Calculated properties

neodymium palladium oxide NdPd2O4 (I41/a, No. 88) / DFT-r2SCAN / d_NN(Pd–O): 2.00 Å / d_NN(Nd–O): 2.43 Å
BaFeGe2 (C2/m) / DFT-r2SCAN / stiffness matrix element C11: 99.4 GPa / stiffness matrix element C12: 29.6 GPa / stiffness matrix element C13: 47.7 GPa / stiffness matrix element C22: 95.6 GPa / stiffness matrix element C23: 35.8 GPa / stiffness matrix element C33: 99.0 GPa
K4H2ClBr (P2/m), at 6 GPa / evGW0@r2SCAN / calculated E_g^dir: 7.584 eV
CoAuS2 (P63/mmc) / r2SCAN with spin–orbit coupling (remark: The undoped crystal's own electrons and holes change the coefficient by 10 μV/K or more up to 10¹⁹ per cm³ at 600 K and up to 10²⁰ at 900 K, and the second set's often at heavier doping and lower temperature too. Those values, of which some even have their sign reversed, hang on the gap, and on giving electrons and holes the same relaxation time. r2SCAN usually makes a gap too narrow. HSE06 gives these bands a gap of 1.17 eV) / undoped Seebeck coefficient α at 300 K (scattering rate ∝ DOS): 128 μV/K
Mn3RuRh12 (P4/mmm), 99Ru Mössbauer spectrum / DFT-r2SCAN / isomer shift (IS) at the Ru site relative to Ru metal: -0.07 mm/s / Ru quadrupole interaction eQV_zz: 0.02 mm/s
pyrite-type PtP2 (Pa-3), S on P's site, in the growth that favours it most / r2SCAN with HSE06 band edges (remark: further charges may be stable) / E_form (E_F at midgap): 0.30 eV
lithium thallium indium fluoride LiTlInF6 (P312, No. 149) / r2SCAN shifted to the HSE06 gap / calculated onset–gap separation (E_onset − E_gap): 0.54 eV / direct absorption onset at α = 10 μm⁻¹: 1.50 eV / direct contribution to the absorption coefficient at 589 nm: 0.15 per μm / ideal solar cell efficiency for a 0.5 μm thick absorber with direct absorption only: 8.9 %
gold gallium silicide Au3GaSi (Cmcm, No. 63) / DFT-r2SCAN / optical absorption per unit volume of a small spherical particle in water between 400 and 700 nm: 22 μm²/μm³ / optical absorption per unit volume of a small spherical particle in water between 700 and 1350 nm: 6.6 μm²/μm³
Sc6ZnIn intermetallic (P4/mmm, No. 123) / DFT-r2SCAN / interband ε_2 at 3 eV: 8.6 / interband ε_2 at 5 eV: 5.9
Zr2PtAuAl2 intermetallic (P-6m2, No. 187) / DFT-r2SCAN / V/N: 18.0 Å³/atom
CaMn2O4 marokite / r2SCAN+U / electron effective mass along c: 1.7 mₑ / electron m* (∥ b): 3.8 mₑ / electron effective mass along [100]: 4.3 mₑ
silver gallium aluminum telluride Ag2GaAlTe4 (I-4, No. 82), conduction-band electrons / r2SCAN with spin–orbit coupling / S (900 K, doping 1e+18 cm⁻³): -500 μV/K / S (900 K, doping 1e+19 cm⁻³): -317 μV/K / S (900 K, doping 1e+20 cm⁻³): -178 μV/K / S (900 K, doping 1e+21 cm⁻³): -76 μV/K
Bi1 Se3 Te1 (P21/m, No. 11) / DFT-HSE06 / calculated E_gap: 0.00 eV
barium lanthanum bromide BaLaBr5 (C2/c, No. 15) / r2SCAN+rVV10 / number of 5p electrons per barium atom in filled states: 6.0 / barycentre of the filled part of the Ba 5p band referenced to the valence band edge E_v: -11.92 eV / number of 5d electrons per lanthanum atom in filled states: 1.6 / number of 4f electrons per lanthanum atom in filled states: 0.2 / barycentre of the filled part of the La 4f band referenced to the valence band edge E_v: -1.37 eV / number of 4p electrons per bromine atom in filled states: 5.5
NbNi3 intermetallic (Pm-3n, No. 223) / DFT-HSE06 / minimum optical phonon frequency ω_min at the Γ point (imaginary modes negative): 98.36 cm-1
silica (P21/c, No. 14) / DFT-r2SCAN / low-frequency dielectric constant: 3.9 [experiment: SiO2 (amorphous): static permittivity 3.78 (298 K)]